Formula & Space group & Method & Result \\
\hline
MoPt$_2$ & Immm & PET-OMAD-S (machine-learned potential) & unit cell volume (Z = 2) 89.15 Å³ \\
LiAl$_2$NbO$_6$ & R3 & SevenNet-0+D3(BJ) (machine-learned potential) & unit cell volume (hexagonal axes) 285.5 Å³; number of formula units Z 3 \\